DFT results

When PrOI(001) on top of InP(110), lattice match 2 is calculated with r2SCAN+rVV10, the work of separation (WoS) is 0.237 J m⁻², the minimum interfacial distance is 3.60 Å and the interfacial dipole is -0.422 eV.

We ran revPBE on strontium bismuth niobium oxide [Cmc2$_{1}$] and found that its formation energy is -2.14 eV/atom.

When aluminium thiophosphate [I$\bar{4}$] is calculated with r2SCAN with spin–orbit coupling, the energy separation of the spin-split valence bands is 0.00 meV and the energy separation of the spin-split conduction bands is 0.00 meV.

When Pd$_{5}$AuAl$_{6}$(001) surface [P2/m] (19.5-Å-thick slab) is calculated with rMS-RPBEl, the density of electronic states g(E) within roughly 0.2 eV on either side of the Fermi level is 0.314 states/eV per atom.

We ran r²SCAN on Ba$_{3}$Sc$_{4}$O$_{9}$ [P6$_{3}$/m] and found that its incompressibility is 120 GPa.

We ran r2SCAN+U+rVV10 on KMn5Br12 [C2/m] and found that its formation energy is -1.23 eV/atom.

When CsAg$_{2}$Cl$_{3}$ [Cmcm] is calculated with GGA-PBEsol, the effective mass of electrons is 0.43 m_e.

When TaRuFeAl [F$\bar{4}$3m] is calculated with N12, the cell volume per atom is 13.5 Å³ per atom.

We ran r²SCAN on ScMnCuSi$_{2}$ [I$\bar{4}$m2] and found that its shear modulus G is 60.6 GPa, its Young's modulus E is 154 GPa, its Poisson ratio is 0.27, its crystal density is 4.84 g/cm³, its bulk modulus B is 113 GPa and its universal anisotropy index (5G_V/G$_{R}$ + K$_{V}$/K$_{R}$ − 6) is 0.03.

When NaZnHSe [R$\bar{3}$m] (at T = 300 K) is calculated with r²SCAN, the frequency at 50% cumulative lattice thermal conductivity is 58 cm-1 and the frequency at 90% cumulative lattice thermal conductivity is 91 cm-1.

We ran r2SCAN+rVV10 on amorphous Al$_{0.57}$Si$_{0.33}$Y$_{0.1}$O$_{x}$ (remark: a learned potential made the glass) and found that its Born effective charge averaged over Al atoms is 2.76 e, its Born effective charge averaged over O atoms is -1.79 e, its Born effective charge averaged over Si atoms is 3.17 e and its Born effective charge averaged over Y atoms is 3.57 e.

We ran r2SCAN with HSE06 band edges on F incorporated on the O sublattice in DyBi$_{2}$O$_{4}$I [P4/mmm] (at the allowed chemical potentials that minimize its formation energy) and found that its defect formation energy with E$_{F}$ halfway between the VBM and CBM is -0.18 eV.

When C incorporated on the O sublattice in Al$_{11}$O$_{15}$N [P1] (site 1a: 0.78 0.74 0.99) is calculated with r2SCAN with HSE06 band edges, the (+1/0) charge transition level above the VBM is 2.33 eV, the (+1/0) charge transition level below the CBM is 3.63 eV, the (0/-1) charge transition level above the VBM is 2.56 eV, the (0/-1) charge transition level below the CBM is 3.40 eV, the (-1/-2) charge transition level above the VBM is 3.82 eV and the (-1/-2) charge transition level below the CBM is 2.14 eV.

We ran r2SCAN+rVV10 with HSE06 band edges on In(101) on Si-ended La2SiO5(010) (X1 oxyorthosilicate structure) and found that its Φ$_{Bn}$ is 1.94 eV.

We ran r2SCAN+rVV10 with HSE06 band edges on the SnO$_{2}$(110)/Y$_{2}$SiO$_{5}$(10$\bar{1}$) heterojunction and found that its valence band step from Y$_{2}$SiO$_{5}$ to SnO$_{2}$ is 0.206 eV and its conduction band step from Y$_{2}$SiO$_{5}$ to SnO$_{2}$ is -3.50 eV.

We ran r²SCAN on Sc$_{3}$Zr$_{3}$RuTe$_{2}$ [P$\bar{6}$2m] and found that its absolute value of eQV_zz/h at the zirconium nucleus is 21.2 MHz, its highest Zr NQR frequency is 5.76 MHz, its zz component of the Ru electric-field-gradient tensor in its principal axis system is 5.19 ×10²¹ V/m², its η of the EFG at Ru is 0.00, its absolute value of eQV_zz/h at the ruthenium nucleus is 57.8 MHz and its highest Ru NQR frequency is 17.3 MHz.